DFT results

We ran hybrid DFT (HSE06) on BaSrAu2P2 in P-3m1 (using the BaSrAg2P2 cell parameters) and found that its lowest optical phonon at the zone centre (negative if imaginary) is 52.66 cm⁻¹.

We ran SOGGA on VRuCo2 in P4/mmm and found that its lowest optical phonon at the zone centre (negative if imaginary) is 184.0 cm⁻¹.

When CaCdAsH in P63mc is calculated with r2SCAN+D3(BJ), the lowest optical phonon at the zone centre (negative if imaginary) is 62.05 cm⁻¹, the mean electronic relative permittivity is 8.170 and the long-wavelength refractive index (mean over directions) is 2.858.

We ran DFT (r2SCAN) on Ga3Al2P2Sb3 in R3m (+1% biaxial strain in the (0001) plane, other dimensions held) and found that its lowest optical phonon at the zone centre (negative if imaginary) is 38.39 cm⁻¹.